First-principles data

LaPdAu [P-62m]; r²SCAN; hyperbolic spectral bandwidth Δ(ħω) 0.00 eV; average interband dielectric loss factor ε″ over the 800–2500 nm band 33
YSc [Pmma]; r²SCAN; hyperbolic spectral bandwidth Δ(ħω) 0.00 eV; average interband dielectric loss factor ε″ over the 800–2500 nm band 27
BaLaMg2 [Pmm2]; r²SCAN; hyperbolic spectral bandwidth Δ(ħω) 0.00 eV; average interband dielectric loss factor ε″ over the 800–2500 nm band 34
TiTaWRh [P4mm]; r²SCAN; hyperbolic spectral bandwidth Δ(ħω) 0.00 eV; average interband dielectric loss factor ε″ over the 800–2500 nm band 54
AgAu4Zn10 [R-3m]; r²SCAN; hyperbolic spectral bandwidth Δ(ħω) 0.00 eV; average interband dielectric loss factor ε″ over the 800–2500 nm band 22
Sc3Ir [Cmcm]; r²SCAN; hyperbolic spectral bandwidth Δ(ħω) 0.00 eV; average interband dielectric loss factor ε″ over the 800–2500 nm band 37
Hf6RuZn [I4/mmm]; r²SCAN; hyperbolic spectral bandwidth Δ(ħω) 0.00 eV; average interband dielectric loss factor ε″ over the 800–2500 nm band 49
MgAg2In2 [P-3m1]; r²SCAN; hyperbolic spectral bandwidth Δ(ħω) 0.00 eV; average interband dielectric loss factor ε″ over the 800–2500 nm band 19
Lu2Ni2In [P4/mbm]; r²SCAN; hyperbolic spectral bandwidth Δ(ħω) 0.00 eV; average interband dielectric loss factor ε″ over the 800–2500 nm band 43
Y2RuPt [P4/mmm]; r²SCAN; hyperbolic spectral bandwidth Δ(ħω) 0.00 eV; average interband dielectric loss factor ε″ over the 800–2500 nm band 47
SrPtCuAs2 [P4/nmm]; r²SCAN; hyperbolic spectral bandwidth Δ(ħω) 0.00 eV; average interband dielectric loss factor ε″ over the 800–2500 nm band 28
Sr2CaZn3Sn4 [P-4m2]; r²SCAN; hyperbolic spectral bandwidth Δ(ħω) 0.54 eV; average interband dielectric loss factor ε″ over the 800–2500 nm band 19
Mg3Ag7In2 [I4/mmm]; r²SCAN; hyperbolic spectral bandwidth Δ(ħω) 0.00 eV; average interband dielectric loss factor ε″ over the 800–2500 nm band 17
Ca2RuIr3Ga4 [P-4m2]; r²SCAN; hyperbolic spectral bandwidth Δ(ħω) 0.00 eV; average interband dielectric loss factor ε″ over the 800–2500 nm band 41
ScCo4P2 [P42/mnm]; r²SCAN; hyperbolic spectral bandwidth Δ(ħω) 0.00 eV; average interband dielectric loss factor ε″ over the 800–2500 nm band 43
YNi2Al10 [Cmcm]; r²SCAN; hyperbolic spectral bandwidth Δ(ħω) 0.00 eV; average interband dielectric loss factor ε″ over the 800–2500 nm band 69